PBEsol gives Sr3V2O6 (space group No. 139) (remark: doubtful) a unit cell volume of 288.6 Å³, a number of formula units Z of 2 and a volume per atom of 13.12 Å³.
PBEsol gives RuCu2Al (space group No. 216) a unit cell volume (Z = 4) of 199.2 Å³.
r2SCAN+rVV10 gives TlYI4 (space group No. 12) a unit cell volume of 514.2 Å³ and a number of atoms in the cell of 12.
rigid-ion Morse (force field) gives Sc2SiGeO7 (space group No. 8) a unit cell volume of 266.9 Å³, a number of atoms in the cell of 22 and a volume per atom of 12.13 Å³.
r²SCAN predicts that Li6UHf2N6 (space group No. 162) has a unit cell volume of 157.2 Å³ and a number of formula units Z of 1.
PBEsol gives In2MoS2 (space group No. 156) a unit cell volume (Z = 3) of 313.5 Å³.
spline MEAM (force field) gives α-Ti (space group P63/mmc) a unit cell volume (2 atoms) of 34.79 Å³.
MACE-MPA-0+D3(BJ) (machine-learned potential) gives CdHgTe2 (space group No. 156) a unit cell volume of 140.6 Å³ and a number of formula units Z of 1.
PBEsol gives InAl3O6 (space group No. 146) a unit cell volume (hexagonal axes) of 284.4 Å³ and a number of atoms in the cell of 30.
PBEsol predicts that SmMnCoSi2 (space group No. 119) has a unit cell volume of 151.6 Å³ and a number of formula units Z of 2.
PET-OMAD-S (machine-learned potential) predicts that Zr2AlN MAX phase has a unit cell volume (Z = 2) of 128.5 Å³ and a volume per atom of 16.07 Å³.
PET-OMAD-S (machine-learned potential) predicts that RbNa2Sc3Te6 (space group Cm) has a unit cell volume (24 atoms) of 724.3 Å³ and a volume per atom of 30.18 Å³.
r2SCAN+rVV10 gives Zn2InCrS5 (space group No. 7) a unit cell volume of 743.0 Å³ and a number of atoms in the cell of 36.
PET-OMat-S (machine-learned potential) gives Ta6GaSb (space group Pm-3) a unit cell volume (Z = 1) of 145.2 Å³ and a volume per atom of 18.15 Å³.
r2SCAN+rVV10 gives K3Sc3ZrSe8 (space group R-3m) a unit cell volume (hexagonal axes, Z = 3) of 1216 Å³.
r²SCAN predicts that Mn6Fe7 (space group No. 12) has a unit cell volume (26 atoms) of 324.5 Å³.
r²SCAN gives Al2SiO4(OH)2 (space group Pnma) a unit cell volume (44 atoms) of 356.0 Å³.
HISS gives CsTlK2I4 (space group No. 10) a unit cell volume (8 atoms) of 383.8 Å³.
r2SCAN+rVV10 gives MgAgAs-type LuAuSn a unit cell volume of 283.9 Å³ and a number of formula units Z of 4.
PBE gives CrMn2ScN (space group No. 123) (remark: doubtful) a unit cell volume of 118.2 Å³, a number of atoms in the cell of 10 and a volume per atom of 11.82 Å³.
PET-OMat-S (machine-learned potential) predicts that LaZnGa2Ge (space group No. 107) has a unit cell volume (10 atoms) of 206.5 Å³.
MACE-MPA-0 (machine-learned potential) gives CoNiGe2 (space group No. 26) a unit cell volume (Z = 2) of 107.8 Å³ and a volume per atom of 13.48 Å³.
r2SCAN+rVV10 predicts that Pb4MgSe5 (space group No. 12) has a unit cell volume (Z = 2) of 545.4 Å³.
rev-vdW-DF2 gives CdSnO2 (space group No. 129) a unit cell volume (Z = 2) of 161.1 Å³ and a volume per atom of 20.14 Å³.